DFT results

Ag2SiS3 (Cmc21) was studied in PBEsol+U, where its harmonic mean of the directional hole effective masses equals 0.750 m₀.

SrBiBO4 (C2/m) was studied in r2SCAN, where its harmonic mean of the directional hole effective masses equals 4.023 m₀.

Within PBEsol, GaAlN2 (Cm) is found to have a harmonic mean of the directional hole effective masses of 0.582 m₀.

BiTlF6 (Fm-3m) (under uniaxial strain of +2.4% in the [001] direction) was studied in r2SCAN, where its harmonic mean of the directional hole effective masses equals 0.746 m₀, its strain-induced change in total energy equals 5.849 meV per atom and its σ (uniaxial, tension positive) equals 3.899 GPa.

Within PBEsol, Au2HgSiSSe3 (Cm) (remark: doubtful: it relaxed to a cell whose proportions differ from the given one's by over 8%) is found to have a harmonic mean of the directional hole effective masses of 0.454 m₀ and a median ħω of optical transitions of 3.175 eV.

Within GLLB-SC, MgTl2SiTe4 (I-42m) is found to have a harmonic mean of the directional hole effective masses of 0.579 m₀.

1T-Lu2CCl2 was studied in LDA, where its harmonic mean of the directional hole effective masses equals 0.864 m₀, its isotropic shear modulus μ (Hill approximation) equals 28.31 GPa, its isotropic Young's modulus in the Voigt–Reuss–Hill (VRH) scheme equals 71.00 GPa, its c11 equals 171.8 GPa and its c12 equals 38.56 GPa.

Within rev-vdW-DF2, WMoSe2Te2 (C2/m) is found to have a harmonic mean of the directional hole effective masses of 1.206 m₀.

Zn3S2Te (P63mc) was studied in PBEsol (remark: doubtful: the gap is so narrow that the bands may be inverted), where its harmonic mean of the directional hole effective masses equals 0.270 m₀.

Cs2La2SSe3 (P3m1) was studied in r2SCAN+D3(BJ), where its harmonic mean of the directional hole effective masses equals 0.934 m₀.

Ga4AlAs2P3 (Imm2) was studied in PBEsol, where its harmonic mean of the directional hole effective masses equals 0.207 m₀, its isotropic shear modulus μ (Hill approximation) equals 47.64 GPa, its isotropic Young's modulus in the Voigt–Reuss–Hill (VRH) scheme equals 119.0 GPa, its Poisson's ratio (Hill) equals 0.248 and its Vickers hardness HV from an empirical formula equals 7.194 GPa.

C6H14N4O6 (P21/c) (+4.5% biaxial strain in (100), no Poisson relaxation) was studied in SG4 (remark: doubtful), where its harmonic mean of the directional hole effective masses equals 8.632 m₀.

YAlCO (R-3m) was studied in vdW-DF-C09, where its harmonic mean of the directional hole effective masses equals 0.397 m₀.

Rb2ZnSnTe4 (I-42m) (under uniaxial strain of -0.5% in the [001] direction) was studied in GLLB-SC, where its harmonic mean of the directional hole effective masses equals 0.772 m₀.

Pb4SSe2Te (Cmmm) was studied in r2SCAN (remark: doubtful), where its harmonic mean of the directional hole effective masses equals 0.134 m₀.

Within PBEsol, Na2LiWO3F3 (R3) (remark: doubtful) is found to have a harmonic mean of the directional hole effective masses of 5.871 m₀.

Within SCAN, CsRb2As (Fm-3m) is found to have a harmonic mean of the directional hole effective masses of 0.897 m₀.

Within LDA, ZrSn3S3Se5 (P3m1) is found to have a harmonic mean of the directional hole effective masses of 0.611 m₀.

Within optB88-vdW, CsKAuP (P21/m) (remark: doubtful) is found to have a harmonic mean of the directional hole effective masses of 1.537 m₀.

Within PBEsol+D3(BJ), CsKRb2Ca4As4 (I4mm) is found to have a harmonic mean of the directional hole effective masses of 1.035 m₀ and an energy relative to the composition-weighted average of CsRbCa2As2 and KRbCa2As2 in their P4mm forms of 0.210 meV per atom.

Within r2SCAN, MgZnCd2Te4 (Cm) is found to have a harmonic mean of the directional hole effective masses of 0.274 m₀, a frequency of the highest optical mode at Γ in the computed cell of 258.8 cm⁻¹ and an energy relative to the composition-weighted average of MgCdTe2 and ZnCdTe2 in their Cm forms of 5.209 meV per atom.

Within LDA, C6H4FNO2 (P-1) (at 1.5 GPa) is found to have a harmonic mean of the directional hole effective masses of 2.611 m₀.

Mg2AlNbO6 (I4/m) was studied in PBEsol (remark: doubtful), where its harmonic mean of the directional hole effective masses equals 0.958 m₀.

Within rVV10, Cu2CrS4 (P-42m) (remark: doubtful: the gap is so narrow that the bands may be inverted) is found to have a harmonic mean of the directional hole effective masses of 0.823 m₀.

Within PBEsol, MgAg2SiTe4 (I-4) is found to have a harmonic mean of the directional hole effective masses of 0.250 m₀, an isotropic shear modulus μ (Hill approximation) of 14.12 GPa, an isotropic Young's modulus in the Voigt–Reuss–Hill (VRH) scheme of 38.43 GPa, a c11 of 58.21 GPa and a c12 of 39.08 GPa.

Within optB88-vdW, LuSbO4 (C2/m) (remark: doubtful) is found to have a harmonic mean of the directional hole effective masses of 6.577 m₀.

Within PBEsol, Rb2LiCrI6 (P-3m1) is found to have a harmonic mean of the directional hole effective masses of 0.844 m₀, a c11 of 24.36 GPa, a c12 of 8.18 GPa, a c13 of 2.09 GPa, a c33 of 18.71 GPa and a c44 of -0.06 GPa.

SrCa5Ga4As8 (C2) was studied in HISS, where its harmonic mean of the directional hole effective masses equals 0.253 m₀ and its energy relative to the composition-weighted average of Ca3Ga2As4 and Sr3Ga2As4 in their C2/c forms equals 14.16 meV per atom.

Within r2SCAN, GaAl3P3As (R3m) is found to have a harmonic mean of the directional hole effective masses of 0.305 m₀, an isotropic shear modulus μ (Hill approximation) of 51.01 GPa, an isotropic Young's modulus in the Voigt–Reuss–Hill (VRH) scheme of 127.8 GPa, a c11 of 163.1 GPa and a c12 of 52.19 GPa.

Y2Si2O7 (Fd-3m) (under uniaxial strain of -1% in the [110] direction) was studied in PBEsol (remark: doubtful), where its harmonic mean of the directional hole effective masses equals 1.459 m₀.

C20H17ClN2O4 (P1) was studied in r2SCAN+D3(BJ) (remark: doubtful), where its harmonic mean of the directional hole effective masses equals 6.616 m₀.

Within vdW-DF, thiourea (CH4N2S) (Pnma) (at 6 GPa) (remark: doubtful) is found to have a harmonic mean of the directional hole effective masses of 1.034 m₀.